Computed values

| Crystal | Symmetry | System | Functional | Remark | Result |
|---|---|---|---|---|---|
| olivine-type CaMnSiO₄ | - | for T = 600 K | r²SCAN+U | - | lattice thermal conductivity (a) 2.0 W/(m K); lattice thermal conductivity (b) 2.9 W/(m K); lattice thermal conductivity (c) 3.0 W/(m K) |
| La2O2(CO3) | C2/c | at 300 K | r²SCAN | - | frequency below which heat is carried (50%) 45 cm-1 |
| Li2CaGeO4 | I-42m | Nd on Ca's site | HSE06 | 4f levels left out | transition level above valence band (+1/-1) 5.29 eV; transition level below conduction band (+1/-1) 0.88 eV |
| eta-Ti₄Zn₂N | - | - | r²SCAN | - | interband ε2 (0.5 eV) 66; interband ε2 (0.75 eV) 45; interband ε2 (1 eV) 44; interband ε2 (1.25 eV) 29; interband ε2 (1.5 eV) 23; interband ε2 (2 eV) 20 |